* Pb6STe5 (P-3m1): HISS+SOC calculated smallest direct gap 0.240 eV
* TlCrWO6 (P312, trigonal): r2SCAN+U electron density of states mass 1.4 m_e, effective density of conduction states at 300 K 4e+19 per cm³, distance to the next conduction band of its spin 0.55 eV, hole mass 5.3 m_e, hole density of states mass 7.8 m_e, effective density of valence states at 300 K 5.5e+20 per cm³
* barium hexafluorostannate (Fm-3m, cubic), Cu_{i}^0, calculated in a cell of 32 atoms: MS-B86bl net spin moment of the cell 1 μB, largest spin moment on one atom 0.314 μB
* RbAg(SO4)2 (P-1): DFT-HSE06 calculated least direct gap 2.24 eV, calculated band gap with spin-orbit coupling 2.10 eV
* Ag2BiSbTe4 (P2/m, monoclinic), 121Sb Mössbauer spectroscopy: r2SCAN+rVV10 isomer shift against InSb (Sb) -6.16 mm/s, quadrupole coupling (Sb) 0.21 mm/s
* Pb2Te3 (C2/c): HSE06 + spin-orbit coupling undoped conductivity over relaxation time (third, 300 K) 0.00047 ×10¹⁸ per Ω m s, undoped conductivity over relaxation time (third, 600 K) 0.10 ×10¹⁸ per Ω m s, undoped conductivity over relaxation time (third, 900 K) 0.78 ×10¹⁸ per Ω m s
* ZnGa2GeN4 (Pmn2_1, orthorhombic), temperature: 300: DFT-r2SCAN lattice thermal conductivity in its best direction at 300 K by the Boltzmann equation in r2SCAN 94.57 W/(m K), mean lattice thermal conductivity with one isotope of each element at 300 K by the Boltzmann equation in r2SCAN 99.71 W/(m K), share of the heat-carrying phonons' scattering that is by four-phonon collisions at 300 K by the Boltzmann equation in r2SCAN 3.6 %, free path beyond which half of the heat is carried at 300 K by the Boltzmann equation in r2SCAN 588.1 nm, lattice thermal conductivity along a at 300 K by the Boltzmann equation in r2SCAN 89.05 W/(m K), lattice thermal conductivity along b at 300 K by the Boltzmann equation in r2SCAN 90.54 W/(m K)
* YSn (Cmcm, orthorhombic): DFT-r2SCAN colour CIELAB (L*) 72, colour CIELAB (a*) 2, colour CIELAB (b*) -2, colour CIELAB (C*) 3